{"formula": "Ga2TeS", "sg": "C2/m", "xc": "PET-OMat-S+D3(BJ) (machine-learned potential)", "enthalpy of formation [eV/atom]": -0.48}
{"formula": "Sr2InTaO6", "sg": "I4/m", "case": "Li on Sr's site", "xc": "r2SCAN with HSE06 band edges", "remark": "The perfect crystal gains by a distortion that a defect or a carrier set off in another calculation, so it is probably unstable at 0 K, and these numbers are for the undistorted form", "zero-phonon line (ZPL) for electron capture at q = 0 [eV]": 4.86, "Franck–Condon relaxation energy on electron trapping by the 0 charge state [eV]": 1.25, "average phonon energy ⟨ħω⟩ for electron trapping at a defect of charge 0 [meV]": 51, "lower limit on the Huang–Rhys factor for electron capture by a center of charge 0": 24.5, "configuration-coordinate crossing-point barrier for electron capture by the 0 charge state [eV]": 2.61, "PL peak position for radiative electron capture by the 0 charge state [eV]": 3.61}
{"formula": "SmHP4O12", "sg": "P-1", "xc": "r2SCAN meta-GGA", "45 component of the elastic stiffness tensor in Voigt notation [GPa]": -7.8, "46 component of the elastic stiffness tensor in Voigt notation [GPa]": -0.1, "56 component of the elastic stiffness tensor in Voigt notation [GPa]": -6.9}
{"formula": "In₂PdMg", "sg": "Cmcm, orthorhombic", "xc": "r2SCAN meta-GGA", "ρ × λ (worst axis) [×10⁻¹⁶ Ω m²]": 15.4}
{"formula": "amorphous (SiO₂)₀.₈(B₂O₃)₀.₁₄₃(ZrO₂)₀.₀₅₇", "xc": "r2SCAN+rVV10", "remark": "a learned potential made the glass", "κ_min (Cahill-Pohl, 300 K) [W m-1 K-1]": 0.94, "high-T Cahill-Watson-Pohl minimum thermal conductivity [W m-1 K-1]": 1.0, "P-wave velocity V_P [km s⁻¹]": 5.11, "shear sound velocity [km s⁻¹]": 3.04}
{"formula": "ZnGaInO₄", "sg": "P2/m, monoclinic", "case": "In vacancy neighboring a Mg-for-Zn substitution, chemically ordered alloy", "xc": "HSE06 hybrid DFT", "remark": "Mg_Zn–v_In(-3) can rearrange into a lower defect; Mg_Zn–v_In can rearrange into a lower defect", "total spin moment for q = -3 [Bohr magnetons]": 0}
{"formula": "La2AuGa7", "sg": "P-4m2", "xc": "r2SCAN meta-GGA", "DOS at E_F [per eV per atom]": 0.17}
{"formula": "InP(100)/TiNiSn(100) junction, coincidence cell 3", "xc": "r2SCAN+rVV10", "work of separation W_sep [J m⁻²]": 3.06, "d_min (film–substrate) [Å]": 2.52, "interface dipole barrier [eV]": 2.10}